DFT results

rhombohedral bismuth scandate (R3m), lattice parameters set to BiFeO3 values; GGA-PBEsol; nearest-neighbor distance averaged over all atoms: 1.963 Å; avg. NN distance at the Sc site (6 neighbors): 1.964 Å
hexagonal diamond silicon, uniaxial strain ∥ [11-20]: +2.4%, transverse dimensions constant; GGA-PBEsol; nearest-neighbor distance averaged over all atoms: 2.359 Å; shortest bond length from Si to its first coordination sphere: 2.359 Å; longest Si–X distance (X = first-shell neighbor): 2.376 Å
tetragonal SnTiY (P4/nmm), lattice parameters set to YTiGe values; GGA-PBEsol; nearest-neighbor distance averaged over all atoms: 2.828 Å; avg. NN distance at the Sn site (9 neighbors): 2.872 Å
rhombohedral RhCuO2 (R-3m), lattice parameters set to CuAlO2 values; GGA-PBEsol; nearest-neighbor distance averaged over all atoms: 1.805 Å; avg. NN distance at the Rh site (6 neighbors): 1.961 Å
hexagonal SnAgPd2 (P-6m2), lattice parameters set to Au2AgSn values; r²SCAN; nearest-neighbor distance averaged over all atoms: 2.789 Å; avg. NN distance at the Pd site (8 neighbors): 2.816 Å
Ag (Fm-3m), +4.5% shear strain between [001] and [110]; GGA-PBEsol; nearest-neighbor distance averaged over all atoms: 2.820 Å; shortest bond length from Ag to its first coordination sphere: 2.820 Å; longest Ag–X distance (X = first-shell neighbor): 2.911 Å
zinc-blende BP (F-43m), +1.5% uniaxial strain along [111], other dimensions held; GGA-PBEsol; nearest-neighbor distance averaged over all atoms: 1.962 Å; shortest bond length from P to its first coordination sphere: 1.962 Å; longest P–X distance (X = first-shell neighbor): 1.979 Å
NiAs-type scandium monotelluride (P63/mmc), uniaxial strain ∥ [0001]: +2.4%, transverse dimensions constant; GGA-PBEsol; nearest-neighbor distance averaged over all atoms: 2.933 Å; shortest bond length from Te to its first coordination sphere: 2.933 Å; longest Te–X distance (X = first-shell neighbor): 2.933 Å
fcc palladium(001), 7.9 Å thin film; GGA-PBE; nearest-neighbor distance averaged over all atoms: 2.770 Å; vertical distance between the film's topmost and bottommost nuclei: 5.844 Å; separation of the closest pair of atoms: 2.770 Å
NbRuSi (F-43m), on the lattice of VRuSi; GGA-PBEsol; nearest-neighbor distance averaged over all atoms: 2.450 Å; avg. NN distance at the Nb site (4 neighbors): 2.450 Å